Calculated properties

SmPdGa (Pnma, #62) / r²SCAN / volume of the conventional unit cell 243.7 Å³ / number of formula units Z 4
K4Cu2Sb3Te8 (R3m, #160) / r²SCAN / volume of the conventional unit cell (hexagonal axes, Z = 3) 1687 Å³
zircon-type YAsO4 (I41/amd, #141) / r²SCAN / volume of the conventional unit cell (24 atoms) 314.9 Å³ / volume per atom 13.12 Å³
La2Cu4GeSb3 (P-4m2, #115) / GGA-PBEsol / volume of the conventional unit cell (Z = 1) 202.4 Å³
NbTaSTe3 (P3m1, #156) / r2SCAN+rVV10 / volume of the conventional unit cell (6 atoms) 152.8 Å³ / volume per atom 25.47 Å³
Ti3Al5 (Pmmm) / r²SCAN / volume of the conventional unit cell 126.6 Å³ / number of atoms in the cell 8
RhSbS (P213) / r2SCAN+rVV10 / volume of the conventional unit cell 221.2 Å³ / number of atoms in the cell 12 / volume per atom 18.43 Å³
Ca4BiS2Br (I4/mmm, #139) / GGA-PBEsol / volume of the conventional unit cell 421.9 Å³ / number of formula units Z 2